Crystal  Symmetry  Theory  Result
TlMnF4·H2O  C2/c, No. 15  harmonic phonons (r2SCAN+U, with PBEsol+U's Born charges)  r²SCAN+U mean phonon frequency ⟨ω⟩ 577 cm^-1; maximum phonon frequency (r2SCAN+U) 3627 cm^-1; E_ZPE (r²SCAN+U) 107.3 meV per atom; vibrational heat capacity Cv at 298 K from r2SCAN+U harmonic phonons 163.8 J/(mol K)
Ni3MgB2  P6_222, No. 180  r2SCAN, quasi-harmonic to first order, at constant pressure, with the electrons' part, if any  r2SCAN isobaric heat capacity at 300 K 122.4 J/(mol K)
Sc4CaP4  I4/mmm, No. 139  PBEsol, quasi-harmonic to first order, at constant pressure, with the electrons' part, if any  Cp at 300 K (PBEsol) 205.2 J/(mol K)
B2 ScRu  Pm-3m  PET-OMAD-S (machine-learned potential)  average linear CTE at 300 K 8.963 ppm/°C; Grüneisen γ(300 K) 1.550; heat capacity Cp at 300 K 47.28 J/(mol K); standard entropy at 298.15 K 62.32 J/(mol K)